Q: What does r2SCAN meta-GGA give for tetragonal Be3P2 (space group I41/amd)?
A: The magnetic moment is 0.00 μB per formula unit.

Task: estimate the r2SCAN meta-GGA result for HfAuIn (space group F-43m).
Answer: magnetic moment 0.00 μB per formula unit

Task: estimate the r2SCAN meta-GGA result for monoclinic PuScNa2S4 (space group P2/m).
Answer: magnetic moment 0.00 μB per formula unit

Task: estimate the r2SCAN meta-GGA result for Cr5Rh6Pd (space group Immm).
Answer: magnetic moment 0.00 μB per formula unit

Task: estimate the r2SCAN+U result for orthorhombic FeCs3O4 (space group Imm2).
Answer: magnetic moment 0.00 μB per formula unit

Q: What does r2SCAN meta-GGA give for WRu2Ir (space group Cmcm)?
A: The magnetic moment is 0.00 μB per formula unit.

Task: estimate the r2SCAN+rVV10 result for orthorhombic InNi4Sb (space group Cmcm).
Answer: magnetic moment 0.00 μB per formula unit

Q: What does r2SCAN meta-GGA give for Sr2AcReO6 (space group P-1)?
A: The magnetic moment is 0.00 μB per formula unit.

Q: What does r2SCAN meta-GGA give for rhombohedral SnW4Ta5 (space group R-3m)?
A: The magnetic moment is 0.00 μB per formula unit.

Task: estimate the r2SCAN+rVV10 result for triclinic Rb2Ge5S11 (space group P1).
Answer: magnetic moment 0.00 μB per formula unit

Task: estimate the DFT (PBE) result for hexagonal In9VCa (space group P63/mmc) (remark: another spin order may be lower).
Answer: magnetic moment 2.71 μB per formula unit

Task: estimate the r2SCAN+U result for orthorhombic Li2CoPO4F (space group Pnma).
Answer: magnetic moment 0.00 μB per formula unit

Task: estimate the optB86b-vdW result for Ca4Se3 (space group Pm-3m).
Answer: magnetic moment 0.00 μB per formula unit

Q: What does DFT (PBE) give for La2O2Te (space group P-3m1)?
A: The magnetic moment is 0.00 μB per formula unit.

Q: What does r2SCAN+rVV10 give for CaHg2Se2S (space group Cmc21)?
A: The magnetic moment is 0.00 μB per formula unit.

Q: What does r2SCAN meta-GGA give for TaNb2N4 (space group P4/mmm)?
A: The magnetic moment is 0.00 μB per formula unit.

Q: What does r2SCAN meta-GGA give for tetragonal In2CdRh3 (space group P4/mmm)?
A: The magnetic moment is 0.00 μB per formula unit.

Task: estimate the r2SCAN+rVV10 result for ZrTeS (space group C2/m).
Answer: magnetic moment 0.00 μB per formula unit

Q: What does r2SCAN meta-GGA give for rhombohedral ReWLaBaN6 (space group R3)?
A: The magnetic moment is 0.00 μB per formula unit.

Task: estimate the DFT-LDA result for Cs2KCoF6 (space group Fm-3m) (remark: other calculations of this phase find no net moment).
Answer: magnetic moment 4.0 μB per formula unit

Task: estimate the r2SCAN+rVV10 result for monoclinic ZnP2.
Answer: magnetic moment 0.00 μB per formula unit

Q: What does r2SCAN meta-GGA give for tetragonal ScCa (space group P4/nmm)?
A: The magnetic moment is 0.5 μB per formula unit.

Task: estimate the r2SCAN+rVV10 result for BaCaSe2 (space group R-3m).
Answer: magnetic moment 0.00 μB per formula unit

Task: estimate the r2SCAN meta-GGA result for rhombohedral TiSc3O6 (space group R3).
Answer: magnetic moment 0.00 μB per formula unit